First-principles data

| Crystal | Symmetry | Case | Theory | ξ_clean (r²SCAN, incl. spin-orbit coupling correction, if any) [nm] | r2SCAN Fermi-surface spread of the superconducting gap Δk, including any spin-orbit correction [%] | Electron–phonon coupling constant times mean square phonon energy (r2SCAN, including any spin–orbit correction) [meV²] |
|---|---|---|---|---|---|---|
| HfTiN2 | I4_1/amd | spin-orbit: if heavy | Eliashberg theory (on r2SCAN's linear response, with PBEsol's spin-orbit correction) | 32 | 37 | 1082 |